According to r²SCAN, ScAl2CON [R-3m] (at 600 K) has a phonon thermal conductivity in the a direction inside one 100 nm grain of 10 W/m·K, a b-axis lattice thermal conductivity of a single 100 nm grain of 10 W/m·K and a lattice contribution to the thermal conductivity along c within one grain of size 100 nm of 5.4 W/m·K.
According to r2SCAN+U, AlCrF6 [No. 148] (600 K) has a phonon thermal conductivity in the a direction inside one 100 nm grain of 5.5 W/m·K, a b-axis lattice thermal conductivity of a single 100 nm grain of 5.5 W/m·K and a lattice contribution to the thermal conductivity along c within one grain of size 100 nm of 7.8 W/m·K.
According to r²SCAN, LiBeBO3 [No. 2] (600 K) has a phonon thermal conductivity in the a direction inside one 100 nm grain of 8.6 W/m·K, a b-axis lattice thermal conductivity of a single 100 nm grain of 8.8 W/m·K and a lattice contribution to the thermal conductivity along c within one grain of size 100 nm of 4.2 W/m·K.
According to r²SCAN, EuHCl [P4/nmm] (at 600 K) has a phonon thermal conductivity in the a direction inside one 100 nm grain of 1.6 W/m·K, a b-axis lattice thermal conductivity of a single 100 nm grain of 1.6 W/m·K and a lattice contribution to the thermal conductivity along c within one grain of size 100 nm of 0.86 W/m·K.
At the r2SCAN+rVV10 level, Rb6OTe2 [No. 164] (300 K) shows a phonon thermal conductivity in the a direction inside one 100 nm grain of 0.58 W/m·K, a b-axis lattice thermal conductivity of a single 100 nm grain of 0.58 W/m·K and a lattice contribution to the thermal conductivity along c within one grain of size 100 nm of 0.48 W/m·K.
According to r²SCAN, Na3AlAs2 [Ibam] (at 300 K) has a phonon thermal conductivity in the a direction inside one 100 nm grain of 0.96 W/m·K, a b-axis lattice thermal conductivity of a single 100 nm grain of 0.92 W/m·K and a lattice contribution to the thermal conductivity along c within one grain of size 100 nm of 1.5 W/m·K.
At the r2SCAN+rVV10 level, Sr3AlP3 [No. 64] (600 K) shows a phonon thermal conductivity in the a direction inside one 100 nm grain of 1.0 W/m·K, a b-axis lattice thermal conductivity of a single 100 nm grain of 0.95 W/m·K and a lattice contribution to the thermal conductivity along c within one grain of size 100 nm of 1.1 W/m·K.
At the r2SCAN+rVV10 level, Ba3OTe2 [No. 62] (300 K) shows a phonon thermal conductivity in the a direction inside one 100 nm grain of 0.72 W/m·K, a b-axis lattice thermal conductivity of a single 100 nm grain of 1.5 W/m·K and a lattice contribution to the thermal conductivity along c within one grain of size 100 nm of 0.63 W/m·K.
At the r²SCAN level, CsErP2O7 [P21/c] (at 300 K) shows a phonon thermal conductivity in the a direction inside one 100 nm grain of 0.76 W/m·K and a b-axis lattice thermal conductivity of a single 100 nm grain of 0.68 W/m·K.
According to r2SCAN+rVV10, SrCa5Te6 [No. 12] (300 K) has a phonon thermal conductivity in the a direction inside one 100 nm grain of 4.1 W/m·K, a b-axis lattice thermal conductivity of a single 100 nm grain of 3.6 W/m·K and a lattice contribution to the thermal conductivity along c within one grain of size 100 nm of 4.2 W/m·K.
According to r²SCAN, RbHB2P2O9 [No. 14] (600 K) has a phonon thermal conductivity in the a direction inside one 100 nm grain of 1.5 W/m·K, a b-axis lattice thermal conductivity of a single 100 nm grain of 1.2 W/m·K and a lattice contribution to the thermal conductivity along c within one grain of size 100 nm of 1.3 W/m·K.
According to r2SCAN+rVV10, K2MoO2S2 [C2/c] (at 300 K) has a phonon thermal conductivity in the a direction inside one 100 nm grain of 0.95 W/m·K, a b-axis lattice thermal conductivity of a single 100 nm grain of 0.89 W/m·K and a lattice contribution to the thermal conductivity along c within one grain of size 100 nm of 0.92 W/m·K.
At the r2SCAN+rVV10 level, Nb2NiSe2S4 [C2/m] (at 300 K) shows a phonon thermal conductivity in the a direction inside one 100 nm grain of 1.1 W/m·K, a b-axis lattice thermal conductivity of a single 100 nm grain of 17 W/m·K and a lattice contribution to the thermal conductivity along c within one grain of size 100 nm of 5.7 W/m·K.
According to r2SCAN+U, BiCoIrO6 [No. 102] (300 K) has a phonon thermal conductivity in the a direction inside one 100 nm grain of 6.4 W/m·K, a b-axis lattice thermal conductivity of a single 100 nm grain of 6.4 W/m·K and a lattice contribution to the thermal conductivity along c within one grain of size 100 nm of 5.5 W/m·K.
According to r²SCAN, AgCu2SbSe4 [I-42m] (at 300 K) has a phonon thermal conductivity in the a direction inside one 100 nm grain of 0.95 W/m·K, a b-axis lattice thermal conductivity of a single 100 nm grain of 0.95 W/m·K and a lattice contribution to the thermal conductivity along c within one grain of size 100 nm of 0.66 W/m·K.
According to r2SCAN+rVV10, La2Br5 [No. 11] (600 K) has a phonon thermal conductivity in the a direction inside one 100 nm grain of 0.47 W/m·K, a b-axis lattice thermal conductivity of a single 100 nm grain of 0.86 W/m·K and a lattice contribution to the thermal conductivity along c within one grain of size 100 nm of 0.60 W/m·K.
According to r²SCAN, tetragonal spinel lithium zinc niobate (300 K) has a phonon thermal conductivity in the a direction inside one 100 nm grain of 3.0 W/m·K, a b-axis lattice thermal conductivity of a single 100 nm grain of 3.0 W/m·K and a lattice contribution to the thermal conductivity along c within one grain of size 100 nm of 3.2 W/m·K.
According to r²SCAN, Ho2SiO4S [Pbcm] (at 300 K) has a phonon thermal conductivity in the a direction inside one 100 nm grain of 2.1 W/m·K, a b-axis lattice thermal conductivity of a single 100 nm grain of 3.8 W/m·K and a lattice contribution to the thermal conductivity along c within one grain of size 100 nm of 2.1 W/m·K.
According to r²SCAN, Nd3NiAlS7 [No. 173] (600 K) has a phonon thermal conductivity in the a direction inside one 100 nm grain of 0.72 W/m·K, a b-axis lattice thermal conductivity of a single 100 nm grain of 0.72 W/m·K and a lattice contribution to the thermal conductivity along c within one grain of size 100 nm of 1.1 W/m·K.
According to r²SCAN, Ca3P3N7 [No. 13] (300 K) has a phonon thermal conductivity in the a direction inside one 100 nm grain of 1.9 W/m·K, a b-axis lattice thermal conductivity of a single 100 nm grain of 0.89 W/m·K and a lattice contribution to the thermal conductivity along c within one grain of size 100 nm of 2.7 W/m·K.
At the r²SCAN level, BaPt(BO3)2 [R-3] (at 600 K) shows a phonon thermal conductivity in the a direction inside one 100 nm grain of 3.3 W/m·K, a b-axis lattice thermal conductivity of a single 100 nm grain of 3.3 W/m·K and a lattice contribution to the thermal conductivity along c within one grain of size 100 nm of 1.6 W/m·K.
According to r²SCAN, BaLaON [No. 29] (300 K) has a phonon thermal conductivity in the a direction inside one 100 nm grain of 3.2 W/m·K, a b-axis lattice thermal conductivity of a single 100 nm grain of 2.3 W/m·K and a lattice contribution to the thermal conductivity along c within one grain of size 100 nm of 6.4 W/m·K.
At the r²SCAN level, YAuGeS3 [No. 62] (300 K) shows a phonon thermal conductivity in the a direction inside one 100 nm grain of 0.60 W/m·K, a b-axis lattice thermal conductivity of a single 100 nm grain of 0.79 W/m·K and a lattice contribution to the thermal conductivity along c within one grain of size 100 nm of 0.43 W/m·K.
At the r²SCAN level, Ag6CrSiO8 [I41/amd] (at 300 K) shows a phonon thermal conductivity in the a direction inside one 100 nm grain of 0.95 W/m·K, a b-axis lattice thermal conductivity of a single 100 nm grain of 0.95 W/m·K and a lattice contribution to the thermal conductivity along c within one grain of size 100 nm of 1.1 W/m·K.